{"compound": "La2Ir4ZnSi3", "space_group": "P-4m2", "method": "DFT-r2SCAN", "La 5d PDOS at EF (states/eV/La atom)": 0.89, "La 4f PDOS at EF (states/eV/La atom)": 0.11, "Ir 5d PDOS at EF (states/eV/Ir atom)": 0.45, "Zn 3d PDOS at EF (states/eV/Zn atom)": 0.022, "Si 3p PDOS at EF (states/eV/Si atom)": 0.51}
{"compound": "HgV2O6 (mercury(II) metavanadate)", "space_group": "C2/m", "method": "r2SCAN+D4", "calculated minimum direct energy gap [eV]": 2.50}
{"compound": "Zr8O2N3", "space_group": "C2/m", "method": "DFT-r2SCAN", "shortest Zr–N bond length [Å]": 2.26, "shortest Zr–O bond length [Å]": 2.27}
{"compound": "HfZrO4", "space_group": "Pc", "system": "Ta on Hf's site next to a vacancy of Zr, an ordered alloy", "method": "PBE0", "remark": "Ta_Hf–v_Zr(+1) can rearrange into a lower defect; the host may rearrange around Ta_Hf–v_Zr(+1); Ta_Hf–v_Zr can rearrange into a lower defect; v_Zr(0) can rearrange into a lower defect; the host may rearrange around v_Zr(0); v_Zr can rearrange into a lower defect", "binding energy (Ta_Hf (q = +1) + V_Zr (q = 0) -> (Ta_Hf-V_Zr) (q = +1), positive means attraction) [eV]": 0.31}
{"compound": "TiAsTe", "space_group": "Immm", "method": "HSE06 with spin–orbit coupling", "undoped electrical conductivity over relaxation time along the a axis at 300 K [×10¹⁸ per Ω m s]": 54, "undoped electrical conductivity over relaxation time along the a axis at 600 K [×10¹⁸ per Ω m s]": 58, "undoped electrical conductivity over relaxation time along the a axis at 900 K [×10¹⁸ per Ω m s]": 64, "undoped conductivity σ along lattice vector b divided by scattering time τ at 300 K [×10¹⁸ per Ω m s]": 18, "undoped conductivity σ along lattice vector b divided by scattering time τ at 600 K [×10¹⁸ per Ω m s]": 20, "undoped conductivity σ along lattice vector b divided by scattering time τ at 900 K [×10¹⁸ per Ω m s]": 24}
{"compound": "Ni3Cu4", "space_group": "I4/mmm", "method": "DFT-r2SCAN", "net spin moment [μB per atom]": 0.19}
{"compound": "Zr2PTe", "space_group": "R3m", "method": "DFT-r2SCAN", "shortest Zr–P bond length [Å]": 2.58, "shortest Zr–Te bond length [Å]": 2.99}
{"compound": "Fe2In3GaO9", "space_group": "Cmcm", "method": "r2SCAN+U", "atomic volume [Å^3/atom]": 11.7}
{"compound": "ZnSe (zinc selenide)", "system": "B diffusing interstitially, charge state +1", "method": "RPA+ on r2SCAN's orbitals", "remark": "this method missed its lab check", "migration energy Em for 3D transport [eV]": 0.59}
{"compound": "NiMgGeO4", "space_group": "Fd-3m", "system": "random substitutional alloy", "method": "r2SCAN+U", "alloy formation energy relative to the end members [meV atom⁻¹]": -7.0, "regular solution parameter Ω [eV per shared site]": -0.099, "spin magnetisation per atom [μB per atom]": 0.00, "crystallographic density Dx [g/cm3]": 5.21, "relative excess volume V^E/V_Vegard [%]": -0.1}
{"compound": "ScNbPt6", "space_group": "P4/mmm", "method": "DFT-r2SCAN", "Bader volume averaged over Sc sites [Å3]": 9.2, "Bader volume averaged over Nb sites [Å3]": 11.5, "Bader volume averaged over Pt sites [Å3]": 17.5}
{"compound": "Ag2Mn3O8", "space_group": "C2/m", "method": "r2SCAN+U", "Ag 4d PDOS at EF (states/eV/Ag atom)": 0.48, "Mn 3d PDOS at EF (states/eV/Mn atom)": 0.073, "O 2p PDOS at EF (states/eV/O atom)": 0.18}